DFT results

1. AgCuSn (Pmc21): HSE06 density of states within about 0.4 eV of the Fermi level 0.254 states/eV per atom
2. Ca₃Pd₄Bi₂ (C2/m, No. 12), neutral vacant palladium site (9-fold site), 36-atom simulation cell: HSE06 density of states within about 0.4 eV of the Fermi level 0.238 states/eV per atom
3. δ-Al3Ni2 (P-3m1): v2-sregTM density of states within about 0.4 eV of the Fermi level 0.296 states/eV per atom
4. Sc₂TiNbGe₂ (P4̄m2, No. 115): PBEsol density of states within about 0.4 eV of the Fermi level 0.777 states/eV per atom
5. Fe₄Pt₅Ni₄ (P1̄, No. 2), neutral nickel-on-platinum antisite defect (next to 4 Fe and 8 Pt), 26-atom simulation cell: r2SCAN density of states within about 0.4 eV of the Fermi level 0.663 states/eV per atom, spin polarisation near the Fermi level -57.97 %, net spin moment of the cell 36.06 μB, largest spin moment on one atom 3.347 μB
6. WCrO6 (P4/nmm): revTPSS density of states within about 0.4 eV of the Fermi level 0.122 states/eV per atom
7. FeAl₆ (Cmcm, No. 63), tantalum at the aluminum position (site 2 of 3), sublattice concentration 1/24: r2SCAN density of states within about 0.4 eV of the Fermi level 0.334 states/eV per atom
8. CaNiC (P4₂/mmc, No. 131): HSE06 density of states within about 0.4 eV of the Fermi level 0.295 states/eV per atom
9. Sc4IrPd3 (P4/mmm), Ag substituting for Pd (14-fold site), 1 in 12: HSE12s density of states within about 0.4 eV of the Fermi level 0.496 states/eV per atom
10. URhGa (P-62m): PBEsol+SOC density of states within about 0.4 eV of the Fermi level 1.690 states/eV per atom, largest spin moment on one atom 1.324 μB, largest orbital moment on one atom, in size 1.298 μB
11. YMn₂C₂ (I4/mmm, No. 139), spins antiparallel between neighbouring (100) planes: TASK density of states within about 0.4 eV of the Fermi level 0.491 states/eV per atom, largest spin moment on one atom 2.465 μB
12. MgSc₂Ru₄Al (P4/mmm, No. 123), neutral scandium-on-magnesium antisite defect, 32-atom simulation cell: optB88-vdW density of states within about 0.4 eV of the Fermi level 0.945 states/eV per atom
13. La₉ScSn₂ (P4/mmm, No. 123), neutral vacant tin site, 24-atom simulation cell: PBEsol density of states within about 0.4 eV of the Fermi level 1.407 states/eV per atom
14. FePt6Cu (P4/mmm), Ga substituting for Cu, 1 in 4: r2SCAN density of states within about 0.4 eV of the Fermi level 0.729 states/eV per atom, spin polarisation near the Fermi level -3.42 %, largest spin moment on one atom 3.491 μB
15. Ti₃TaCo₄Ga₄ (Pmm2, No. 25): r2SCAN density of states within about 0.4 eV of the Fermi level 0.683 states/eV per atom, spin polarisation near the Fermi level -7.17 %, largest spin moment on one atom 1.733 μB
16. orthorhombic SrCuO₂, gadolinium at the strontium position, sublattice concentration 1/8: PBEsol density of states within about 0.4 eV of the Fermi level 0.211 states/eV per atom, spin polarisation near the Fermi level -0.84 %, net spin moment of the cell 6.958 μB, largest spin moment on one atom 6.779 μB
17. PtPd₉Bi₂ (P4/mmm, No. 123), neutral vacant bismuth site, 24-atom simulation cell: PBEsol density of states within about 0.4 eV of the Fermi level 1.150 states/eV per atom
18. PdRu₇Ge₄ (P3̄m1, No. 164): optPBE-vdW density of states within about 0.4 eV of the Fermi level 0.752 states/eV per atom, spin polarisation near the Fermi level -15.08 %, largest spin moment on one atom 0.820 μB
19. ZrCoGe (P4/nmm, No. 129): mBEEF density of states within about 0.4 eV of the Fermi level 0.611 states/eV per atom
20. Ba₃Pd₄Au₄ (I4̄2m, No. 121): r2SCAN+SOC density of states within about 0.4 eV of the Fermi level 0.249 states/eV per atom
21. PdCu₃Au (Cm, No. 8): LDA density of states within about 0.4 eV of the Fermi level 0.335 states/eV per atom
22. Mn₂Co₄SiGe (P4/mmm, No. 123), (1,1) superlattice: PBEsol+SOC density of states within about 0.4 eV of the Fermi level 0.401 states/eV per atom, largest spin moment on one atom 3.043 μB, largest orbital moment on one atom, in size 0.027 μB
23. Ta₂NbMo₂S₁₀ (P1, No. 1): rev-vdW-DF2 density of states within about 0.4 eV of the Fermi level 0.425 states/eV per atom
24. BaCaNiSbO6 (F-43m): HSE06 density of states within about 0.4 eV of the Fermi level 0.126 states/eV per atom, highest zone-centre vibration of the computed cell 703.3 cm⁻¹